We ran r²SCAN on Mg4SiN4 (space group Pbca, #61) and found that its calculated lowest direct bandgap is 2.78 eV.